When HfZr3N4O2 [Amm2, #38] is calculated with TPSSh, the calculated bandgap energy is 2.44 eV. When SrCo3O(PO4)3 [P21/m] is calculated with HSE06 hybrid DFT, the calculated bandgap energy is 2.38 eV. When Zr3W3Ir2 [Pmm2, #25] is calculated with r2SCAN meta-GGA, the calculated bandgap energy is 0.00 eV. When InBrF2 [Cmcm, #63] is calculated with HSE06 hybrid DFT, the calculated bandgap energy is 2.58 eV. We ran HSE06 hybrid DFT on V3GeN [Cmcm, #63] and found that its calculated bandgap energy is 0.00 eV. We ran HSE06 hybrid DFT on C9H10N2S [P-1, #2] and found that its calculated bandgap energy is 3.50 eV. We ran HSE06 hybrid DFT on SrUP2S8 [P42/mbc, #135] and found that its calculated bandgap energy is 2.56 eV. We ran HSE06 hybrid DFT on Sn7Si [R3m] (-0.75% biaxial strain in the (11-20) plane) and found that its calculated bandgap energy is 0.00 eV. When 3C-silicon carbide is calculated with HSE06 hybrid DFT, the calculated bandgap energy is 2.22 eV. Experimentally, it has a band gap of 2.36 eV (3C, 300 K). We ran HSE06 hybrid DFT on CaHf2Ir2 [Fmmm, #69] and found that its calculated bandgap energy is 0.00 eV. We ran HSE06 hybrid DFT on CdGa4P4S [R3m, #160] and found that its calculated bandgap energy is 2.31 eV. When Sr2MgPt3Si4 [P-4m2] is calculated with r2SCAN meta-GGA, the calculated bandgap energy is 0.00 eV. When C6H4N2O10Zn [C2/c] is calculated with HSE06 hybrid DFT, the calculated bandgap energy is 3.08 eV. When LuZn2Hf2F15 [R3c, #161] is calculated with PBE0, the calculated bandgap energy is 9.09 eV. When Y3InTe6 [I41/amd] is calculated with HSE06 hybrid DFT, the calculated bandgap energy is 0.56 eV. When RaSr2Se3 [P-3m1, #164] (+2% biaxial strain parallel to (11-20), zero out-of-plane strain) is calculated with M05-2X, the calculated bandgap energy is 5.20 eV. When Ba2AuS2Br [R-3m, #166] is calculated with BEEF-vdW, the calculated bandgap energy is 2.58 eV. We ran DFT (PBEsol) on Hf3Ru2Ni [P4/mmm] (on the lattice of Hf3Ru2Ir) and found that its calculated bandgap energy is 0.00 eV. We ran HSE06 hybrid DFT on Sb2Se3 (antimony triselenide) [P-3m1, #164] and found that its calculated bandgap energy is 0.42 eV. In the lab, Sb2Se3 (phase not stated) shows a band gap of 1.2 eV (direct, approximate). We ran HSE06 hybrid DFT on BaAlOsO6 [P312, #149] and found that its calculated bandgap energy is 1.82 eV. We ran HSEsol on GaCl3 (gallium trichloride) [C2/m, #12] and found that its calculated bandgap energy is 5.74 eV. When Cd3Se2S [P3m1, #156] is calculated with r2SCAN+rVV10, the calculated bandgap energy is 1.04 eV. When a (100)-oriented Sc2Pt5Zn surface [Pbam, #55] (8.3 Å thin film) is calculated with HSEsol, the calculated bandgap energy is 0.00 eV. We ran PBE0 on CaPb2S3 [I4/mmm] and found that its calculated bandgap energy is 2.16 eV.